formula & symmetry & method & result \\
\hline
CeAuSn & P63/mmc, no. 194 & r2SCAN & main component Vzz of the EFG tensor at Sn -5.81 ×10²¹ V/m²; asymmetry parameter η of the Sn EFG tensor 0.01 \\
Rb3NaCe2S6 & C2/m, no. 12 & r2SCAN+rVV10 & main component Vzz of the EFG tensor at Na 0.42 ×10²¹ V/m²; asymmetry parameter η of the Na EFG tensor 0.35; unsigned quadrupole coupling constant (QCC) of Na 1.06 MHz; highest ν_NQR(Na) 0.543 MHz; main component Vzz of the EFG tensor at Ce 5.26 ×10²¹ V/m²; asymmetry parameter η of the Ce EFG tensor 0.09 \\